BeCu2SiSe4 (I-42m, tetragonal), mobile electrons by r²SCAN+SOC (remark: The undoped crystal's own electrons and holes change the coefficient by 10 μV/K or more up to 10¹⁸ per cm³ at 900 K, and the second set's often at heavier doping and lower temperature too. Those values hang on the gap, and on giving electrons and holes the same relaxation time. r2SCAN usually makes a gap too narrow. HSE06 gives these bands a gap of 1.63 eV) → highest power factor over relaxation time (300 K) 6.9 ×10¹⁰ W/(m K² s), highest power factor over relaxation time (600 K) 26 ×10¹⁰ W/(m K² s), highest power factor over relaxation time (900 K) 54 ×10¹⁰ W/(m K² s)
Zr3LaF15 (R3m, rhombohedral), mobile electrons by r²SCAN+SOC (remark: The electrons are so heavy that they may hop rather than move in bands, which the calculation assumes) → highest power factor over relaxation time (300 K) 5.0 ×10¹⁰ W/(m K² s), highest power factor over relaxation time (600 K) 4.2 ×10¹⁰ W/(m K² s), highest power factor over relaxation time (900 K) 3.8 ×10¹⁰ W/(m K² s)